DFT results

According to PET-OMAD-S (machine-learned potential), CsKPb2I6 (P4/mmm) has a volume of the conventional unit cell (10 atoms) of 484.8 Å³.
At the DFT-PBEsol level, Ta3Mo5 (C2) shows a volume of the conventional unit cell (Z = 2) of 257.4 Å³.
At the DFT-r2SCAN level, Mg2Zn2S2SeTe (Pm) shows a volume of the conventional unit cell of 193.9 Å³ and a number of atoms in the cell of 8.
At the DFT-PBEsol level, Ga2Al4P3As3 (Pm) shows a volume of the conventional unit cell of 258.7 Å³ and a number of formula units Z of 1.
According to DFT-PBEsol, FeSbO4 (Cmmm) (remark: doubtful: it relaxed to a cell whose proportions differ from the given one's by over 8%) has a volume of the conventional unit cell of 133.8 Å³ and a number of atoms in the cell of 12.
According to DFT-r2SCAN, NaCl-type YS has a volume of the conventional unit cell (Z = 4) of 168.7 Å³ and a volume per atom of 21.09 Å³.
According to DFT-PBEsol, Ni3Fe (C2/m) has a volume of the conventional unit cell (8 atoms) of 84.67 Å³.
According to DFT-HSE06, alpha-WCl6 has a volume of the conventional unit cell (hexagonal axes) of 732.7 Å³ and a number of atoms in the cell of 21.
At the DFT-r2SCAN level, NaSc3Se4 (P63/mmc) shows a volume of the conventional unit cell of 348.2 Å³ and a number of formula units Z of 2.
According to optB88-vdW, BaLaPd2Ga2 (P-3m1) has a volume of the conventional unit cell (6 atoms) of 149.4 Å³ and a volume per atom of 24.90 Å³.
According to r2SCAN+U, KCu3Mg2Ru2O12 (Pn-3) has a volume of the conventional unit cell of 410.4 Å³ and a number of atoms in the cell of 40.
According to B3LYP, CrVO4-type InVO4 has a volume of the conventional unit cell (Z = 4) of 337.2 Å³ and a volume per atom of 14.05 Å³.
According to PET-OMat-S (machine-learned potential), Ru3Ni (Immm) has a volume of the conventional unit cell of 106.1 Å³, a number of formula units Z of 2 and a volume per atom of 13.26 Å³.
At the DFT-r2SCAN level, TaC2 (P6/mmm) shows a volume of the conventional unit cell (Z = 1) of 27.41 Å³ and a volume per atom of 9.137 Å³.
At the r2SCAN+U+rVV10 level, CoMn2O4 (I41/amd) shows a volume of the conventional unit cell (Z = 4) of 302.1 Å³ and a volume per atom of 10.79 Å³.
At the MACE-MPA-0 (machine-learned potential) level, Be2CdZn2S5 (R3m) shows a volume of the conventional unit cell (hexagonal axes) of 566.4 Å³ and a number of formula units Z of 3.
At the r2SCAN+rVV10 level, GaReI6 (R3m) shows a volume of the conventional unit cell (hexagonal axes, Z = 9) of 3124 Å³.
At the SevenNet-0 (machine-learned potential) level, AsNbO4 (Pna21) shows a volume of the conventional unit cell of 339.0 Å³ and a number of atoms in the cell of 24.
According to SevenNet-0+D3(BJ) (machine-learned potential), cubic spinel Zn2GeO4 (Fd-3m) has a volume of the conventional unit cell of 592.7 Å³ and a number of atoms in the cell of 56.
According to TM, GaAlPSb (Pmm2) has a volume of the conventional unit cell (4 atoms) of 96.20 Å³.
At the PET-OMAD-S (machine-learned potential) level, InAlPSb (P3m1) shows a volume of the conventional unit cell (4 atoms) of 108.5 Å³.
At the DFT-PBEsol level, LiAu2H6 (P321) shows a volume of the conventional unit cell of 82.08 Å³ and a number of formula units Z of 1.
According to r2SCAN+rVV10, Pb3Zn2Te5 (R3m) has a volume of the conventional unit cell (hexagonal axes) of 978.5 Å³ and a number of formula units Z of 3.
According to PBEsol+D3(BJ), Hg2PI (P3m1) has a volume of the conventional unit cell of 120.1 Å³, a number of atoms in the cell of 4 and a volume per atom of 30.03 Å³.